Co2PdZn2 [P4/nmm] / r²SCAN / density 9.27 g/cm³ / cohesive energy 3.51 eV/atom / states at Fermi level 0.59 per eV per atom
Cu(OH)F [P21/c] / HSE06 / electronic permittivity 2.75 / refractive index 1.66 / birefringence 0.101 / reflectance below the gap 0.061 / electronic polarisability 3.39 Å³ per formula unit
SrHoIO6 [P-31c] / r2SCAN shifted to the HSE06 gap / refractive index at long wavelengths 1.78 / electronic permittivity 3.15 / refractive index at 589 nm 1.80 / birefringence at long wavelengths 0.069 / birefringence at 589 nm 0.073 / Abbe number 46
Ag9Zn2Ga [P4/mmm], neutral Zn vacancy defect, 24-atom cell / BEEF-vdW / density of states within about 0.4 eV of the Fermi level 0.296 states/eV per atom
InAl2F9 [P-3c1], temperature: 300, grain: 20 / r²SCAN / lattice thermal conductivity along c at 300 K by the Boltzmann equation in r2SCAN 6.74 W/(m K)
Na3Sc(BO3)2 [P21/c] / r²SCAN / field gradient Vzz (Sc) 1.26 ×10²¹ V/m² / field gradient's asymmetry (Sc) 0.33 / quadrupole coupling size (Sc) 6.70 MHz / highest NQR line (Sc) 1.42 MHz / field gradient Vzz (B) 2.68 ×10²¹ V/m² / field gradient's asymmetry (B) 0.04
junction between InGaSb (In fraction 0.5) and InAs, (001) orientation, at the in-plane lattice constant of In0.25Al0.75Sb / HSE06+SOC (remark: a layer has next to no gap) / electron barrier from the first layer into the second -0.708 eV / hole barrier from the first layer into the second 0.461 eV / computed first layer's gap 0.271 eV / computed second layer's gap 0.0234 eV
K6H2ClF3 [C2/m] / r²SCAN / field gradient Vzz (H) 0.019 ×10²¹ V/m² / field gradient's asymmetry (H) 0.66 / quadrupole coupling size (H) 0.0013 MHz / highest NQR line (H) 0.0012 MHz / field gradient Vzz (Cl) 0.95 ×10²¹ V/m² / field gradient's asymmetry (Cl) 0.93
Y3RuGa3Ge2 [P-62m] / r²SCAN / formation energy -0.8 eV/atom
HfO2 [Pca21], La on Hf's site next to Sc on Hf's site / PBE0 (remark: the host may rearrange around La_Hf–Sc_Hf(0)) / binding energy (positive if they attract) (La_Hf(0) + Sc_Hf(0) → La_Hf–Sc_Hf(0)) 1.07 eV
Sc8GeTe4Se3 [R-3m] / r²SCAN (remark: metallic, and in good metals electrons carry most of the heat) / bulk over shear modulus 1.65 / longitudinal sound speed 5.05 km/s / transverse sound speed 2.92 km/s / mean sound speed 3.25 km/s / Debye temperature 340 K / minimum lattice thermal conductivity 0.75 W/(m K)
CsTl2CdCl5 [I4/mcm] / r2SCAN+rVV10 (remark: without LO-TO splitting) / highest zone-center phonon 268 cm-1
BaAs2P [C2/m] / G₀W₀@r2SCAN (with r2SCAN's spin-orbit coupling added) / computed least direct gap by G0W0 with spin-orbit coupling 1.57 eV / computed excess of the least direct gap over the band gap by G0W0 with spin-orbit coupling 0.47 eV
Mg2ScMoO6 [C2/m] / TM / density of states within about 0.2 eV of the Fermi level 0.120 states/eV per atom / spin polarisation near the Fermi level 99.69 % / largest spin moment on one atom 0.824 μB
Sr2Ti2Sb2OF2 [I4/mmm] / r²SCAN / mean Bader basin volume (Sr) 17.8 Å³ / mean Bader basin volume (Ti) 10.8 Å³ / mean Bader basin volume (Sb) 39.5 Å³ / mean Bader basin volume (O) 13.0 Å³ / mean Bader basin volume (F) 14.4 Å³
AgCrHfS4 [P2/m] / r²SCAN / formation energy -1.2 eV/atom
Sc4Pt3Ga [R-3m] / r²SCAN / plasma frequency 4.50 eV / rms Fermi velocity 5.27 ×10⁵ m/s / resistivity times mean free path 13.4 ×10⁻¹⁶ Ω m² / lowest plasma frequency 3.71 eV / highest plasma frequency 4.85 eV / resistivity times mean free path along best axis 11.8 ×10⁻¹⁶ Ω m²
LuZnSn2 [P4/nmm], (100) surface, 6.4 Å film / HSE06 / density of states within about 0.2 eV of the Fermi level 0.456 states/eV per atom
Nb5Au2 [I4/mmm] / r²SCAN / elastic constant (C11) 240 GPa / elastic constant (C12) 163 GPa / elastic constant (C13) 140 GPa / elastic constant (C33) 270 GPa / elastic constant (C44) 18.5 GPa / elastic constant (C66) 63.8 GPa
HfSSe [P63mc], on the lattice of ReSSe / LDA / density of states within about 0.2 eV of the Fermi level 0.819 states/eV per atom
SrYAgSe3 [Cmcm], +1.5% biaxial strain in the (100) plane / HSE06 / computed band gap 2.2 eV
film of ZnGeAs2(110) on CuBr(110) / r2SCAN+rVV10 / work of separation 0.85 J/m² / shortest distance across 2.28 Å / interface dipole -0.11 eV
MgGa2Bi [P4/mmm] / r²SCAN / elastic constant (C11) 62.7 GPa / elastic constant (C12) 40.7 GPa / elastic constant (C13) 38.3 GPa / elastic constant (C33) 56.5 GPa / elastic constant (C44) 2.4 GPa / elastic constant (C66) 16.1 GPa
VPd5 (010) [Cmmm], 22.8 Å film / HSE06 / computed band gap 0.0 eV
amorphous O-Sr-Ti (20 at.% Sr and 20 at.% Ti, balance O), Ta incorporated on the Ti site, mean over sites / HSE06 (remark: this method failed its lab check; a learned potential made the glass; the carrier often lies away from the defect) / transition level above valence band (+1/0) 3.93 eV / transition level below conduction band (+1/0) 0.87 eV / transition level above valence band (0/-1) 4.12 eV / transition level below conduction band (0/-1) 0.68 eV / transition level above valence band (+1/-1) 4.03 eV / transition level below conduction band (+1/-1) 0.78 eV
tantalum carbosulfide [P-3c1] / r2SCAN+rVV10 / formation energy -1.1 eV/atom
Ba5AgZn4 [P4/mmm] / r²SCAN (remark: metallic, and in good metals electrons carry most of the heat) / bulk over shear modulus 1.56 / longitudinal sound speed 2.88 km/s / transverse sound speed 1.69 km/s / mean sound speed 1.88 km/s / Debye temperature 172 K / minimum lattice thermal conductivity 0.33 W/(m K)
YOF [Pnma], C on O's site / r2SCAN with HSE06 band edges / transition level above valence band (+4/+2) 2.72 eV / transition level below conduction band (+4/+2) 3.94 eV / transition level above valence band (-1/-2) 4.28 eV / transition level below conduction band (-1/-2) 2.38 eV
Ru2SeS3 [P21], electrons in the conduction band / r2SCAN+SOC (remark: The undoped crystal's own electrons and holes change the coefficient by 10 μV/K or more up to 10¹⁹ per cm³ at 900 K, and the second set's often at heavier doping and lower temperature too. Those values hang on the gap, and on giving electrons and holes the same relaxation time. r2SCAN usually makes a gap too narrow. HSE06 gives these bands a gap of 1.45 eV) / Seebeck coefficient at 900 K (doping 1e+18 per cm³) -308 μV/K / Seebeck coefficient at 900 K (doping 1e+19 per cm³) -294 μV/K / Seebeck coefficient at 900 K (doping 1e+20 per cm³) -137 μV/K
bilayer CaCl2(H2O)2 / r2SCAN+rVV10 / work of separation 0.338 J/m² / shear stiffness 18.3 GPa/nm / gap between the layers' outermost nuclei 0.890 Å
B2Al3P3Sb2 [R3m] / PET-OMAD-S (machine-learned potential) / lowest optical phonon at the zone centre (negative if imaginary) 45.02 cm⁻¹
Ca5Ga2Ge5 [C2/m] / r²SCAN / colour CIELAB (L*) 77 / colour CIELAB (a*) 0.00 / colour CIELAB (b*) 2 / colour CIELAB (C*) 2